AsTe2 (P21) by HSE06 hybrid DFT => theoretical band gap 0.43 eV
Mg-Hf-Ti compound Mg2Hf2Ti (I4/mmm), (110) facet, thickness t = 4.2 Å by r2SCAN meta-GGA => theoretical band gap 0.00 eV
Zr-Co-Ni compound Zr2CoNi (P21/m) by HISS => theoretical band gap 0.00 eV
copper cobalt selenide CuCoSe4 (P21/c) by r2SCAN meta-GGA => theoretical band gap 0.00 eV